F-43m aluminum antimonide (111)B/P63mc magnesium telluride (10-10) by r2SCAN+rVV10 → work of separation 0.76 J/m², shortest distance across 2.68 Å, interface dipole 0.07 eV
CoAl(110) on VN(001) (rock salt structure) by r2SCAN+rVV10 → work of separation 2.02 J/m², work of adhesion (at most twice the metal's surface energy) 2.02 J/m², contact angle 104 degrees, spacing 1.55 Å